We ran r2SCAN meta-GGA on the point defect V$_\text{Pd}^{0}$ in L12 Pd$_3$Sn (space group Pm-3m) (μ_Pd at the Pd-rich limit) and found that its unrelaxed defect formation energy is 1.31 eV and its ΔM$_{tot}$ is 0.0 Bohr magnetons.

We ran r2SCAN meta-GGA on the point defect V$_\text{Zn}^{0}$ in barium zinc pyrophosphate (BaZnP$_2$O$_7$) (space group P-1) (μ_Zn at the Zn-rich limit) and found that its unrelaxed defect formation energy is 7.78 eV and its ΔM$_{tot}$ is 2 Bohr magnetons.

When the point defect V$_\text{Co}^{0}$ in hexagonal Laves phase MgCo$_2$ (Wyckoff 2a, (x, y, z) = (0, 0, 0), Co-rich chemical potentials) is calculated with r2SCAN meta-GGA, the unrelaxed defect formation energy is 1.36 eV and the ΔM$_{tot}$ is -1.6 Bohr magnetons.

When a neutral Ru vacancy in Ru9Zn7Sb8 (space group Fm-3m) (site 32f at 0.38 0.38 0.38, Ru-rich) is calculated with r2SCAN meta-GGA, the unrelaxed defect formation energy is 0.39 eV and the ΔM$_{tot}$ is 0.0 Bohr magnetons.

When a neutral Mg vacancy in MgHg2Cd2Se5 (space group I-4m2) (Mg-rich) is calculated with r2SCAN+rVV10, the unrelaxed defect formation energy is 5.36 eV.

When a neutral Y vacancy in YPd2In (space group Fm-3m) (Y-rich) is calculated with r2SCAN meta-GGA, the unrelaxed defect formation energy is 3.77 eV and the ΔM$_{tot}$ is 0.0 Bohr magnetons.

When the point defect V$_\text{Te}^{0}$ in Sb$_8$Te$_9$ (space group R-3m) (6c site (0, 0, 0.06), under Te-rich conditions) is calculated with r2SCAN+rVV10, the unrelaxed defect formation energy is 1.69 eV and the ΔM$_{tot}$ is 0.0 Bohr magnetons.

We ran r2SCAN meta-GGA on the point defect V$_\text{Sc}^{0}$ in ScNiAl$_2$ (space group Cmcm) (μ_Sc at the Sc-rich limit) and found that its unrelaxed defect formation energy is 3.65 eV and its ΔM$_{tot}$ is 0.0 Bohr magnetons.

When the point defect V$_\text{P}^{0}$ in Be$_2$GeSiP$_4$ (space group I-4) (μ_P at the P-rich limit) is calculated with r2SCAN meta-GGA, the unrelaxed defect formation energy is 3.70 eV and the ΔM$_{tot}$ is 1 Bohr magnetons.

When a neutral Pd vacancy in L12 PdCu3 (space group Pm-3m) (Pd-rich) is calculated with r2SCAN meta-GGA, the unrelaxed defect formation energy is 1.94 eV and the ΔM$_{tot}$ is 0.0 Bohr magnetons.

We ran r2SCAN meta-GGA on the point defect V$_\text{Sr}^{0}$ in SrAl$_2$Si$_2$ (space group P-3m1) (μ_Sr at the Sr-rich limit) and found that its unrelaxed defect formation energy is 3.70 eV.

When the point defect V$_\text{Ti}^{0}$ in Sc$_2$Ti$_2$GeSi (space group P4mm) (μ_Ti at the Ti-rich limit) is calculated with r2SCAN meta-GGA, the unrelaxed defect formation energy is 2.64 eV and the ΔM$_{tot}$ is 1.1 Bohr magnetons.

We ran r2SCAN+rVV10 on a neutral Te vacancy in Ho6CoTe2 (space group P-62m) (Te-rich) and found that its unrelaxed defect formation energy is 4.69 eV.

We ran r2SCAN+rVV10 on the point defect V$_\text{Ge}^{0}$ in GeSbTe$_3$ (space group R-3) (μ_Ge at the Ge-rich limit) and found that its unrelaxed defect formation energy is 2.50 eV and its ΔM$_{tot}$ is 0.0 Bohr magnetons.